monolayer α-In₂Se₃ (octahedral In down) supported on NbS₂
functional: r²SCAN+rVV10
unrelaxed work of separation: 0.261 J/m²
spacing: 3.27 Å
work function of the contact: 6.30 eV
change of vacuum level on adding the sheet: -1.54 eV

monolayer InSe supported on W (110)
functional: r²SCAN+rVV10
remark: the sheet didn't stay whole
unrelaxed work of separation: 4.730 J/m²
spacing: 1.96 Å
work function of the contact: 5.030 eV
change of vacuum level on adding the sheet: 0.315 eV

monolayer h-BN on Pb(100)
functional: r²SCAN+rVV10
unrelaxed work of separation: 0.262 J/m²
spacing: 3.669 Å
work function of the contact: 3.960 eV
change of vacuum level on adding the sheet: -0.359 eV

monolayer PbI₂ supported on Mg (0001)
functional: r²SCAN+rVV10
unrelaxed work of separation: 0.193 J/m²
spacing: 3.67 Å
work function of the contact: 3.91 eV
change of vacuum level on adding the sheet: -0.0565 eV